DFT results

Compound  Symmetry  lab value  Theory  Result
SrMnIrP₂  I4̄m2  -  r2SCAN+SOC  magnetic anisotropy constant -9.24 MJ/m³; magnetic anisotropy energy -5.4 meV per magnetic atom
Fe₂PdPt₆  C2/m  -  r2SCAN+SOC  magnetic anisotropy constant 3.12 MJ/m³; magnetic anisotropy energy 1.3 meV per magnetic atom; magnetic anisotropy field 10 T; magnetic hardness parameter 2.52; bound on the energy product 122 kJ/m³; spin magnetisation 0.78 T
Sr2CaRhO6  P21/c  -  r2SCAN+SOC  magnetic anisotropy constant 0.24 MJ/m³; magnetic anisotropy energy 0.21 meV per magnetic atom
Rb₂CrBrCl₃  Aea2  Rb2CrBrCl3 (phase not stated): saturation magnetisation = 0.225 T  r2SCAN+SOC  magnetic anisotropy constant -0.12 MJ/m³; magnetic anisotropy energy -0.15 meV per magnetic atom; spin magnetisation 0.23 T
InVCl₂F  P4/mmm  -  r2SCAN+SOC  magnetic anisotropy constant -0.038 MJ/m³; magnetic anisotropy energy -0.025 meV per magnetic atom
Zr₂V₃Mn  R3̄m  -  r2SCAN+SOC  magnetic anisotropy constant -0.54 MJ/m³; magnetic anisotropy energy -0.085 meV per magnetic atom; spin magnetisation 0.20 T
VCr2Ga  Ama2  -  r2SCAN+SOC  magnetic anisotropy constant 0.31 MJ/m³; magnetic anisotropy energy 0.036 meV per magnetic atom; spin magnetisation 0.10 T
Ca₂TiPd₃As₄  P4̄m2  -  r2SCAN+SOC  magnetic anisotropy constant -0.018 MJ/m³; magnetic anisotropy energy -0.022 meV per magnetic atom
KFeCr₂O₈  C2/m  -  r2SCAN+SOC  magnetic anisotropy constant 0.058 MJ/m³
MnNi₁₄Pt  Amm2  -  r2SCAN+SOC  magnetic anisotropy constant 0.045 MJ/m³; magnetic anisotropy energy 0.0033 meV per magnetic atom; spin magnetisation 0.94 T
LaMnSi₂  Cmcm  -  r2SCAN+SOC  magnetic anisotropy constant 0.49 MJ/m³; magnetic anisotropy energy 0.24 meV per magnetic atom
CaMn2Si2  I4/mmm  -  r2SCAN+SOC  magnetic anisotropy constant 0.42 MJ/m³; magnetic anisotropy energy 0.12 meV per magnetic atom
WCo₂  P6₃/mmc  -  r2SCAN+SOC  magnetic anisotropy constant -5.58 MJ/m³; magnetic anisotropy energy -0.64 meV per magnetic atom; spin magnetisation 1.10 T
Cu2CrTe4  P-42m  -  r2SCAN+SOC  magnetic anisotropy constant 3.45 MJ/m³; magnetic anisotropy energy 4.0 meV per magnetic atom
NbCrB₄  P6/mmm  -  r2SCAN+SOC  magnetic anisotropy constant -0.62 MJ/m³; magnetic anisotropy energy -0.20 meV per magnetic atom
C₁₂H₄₄Cl₂MnN₈O₁₀  P1̄  -  r2SCAN+SOC  magnetic anisotropy constant 0.0004 MJ/m³; spin magnetisation 0.09 T